Q: What does r2SCAN+rVV10, under hydrostatic pressure give for Ge2ON2 (Cmc21)?
A: The bulk modulus B under hydrostatic conditions is 80 GPa.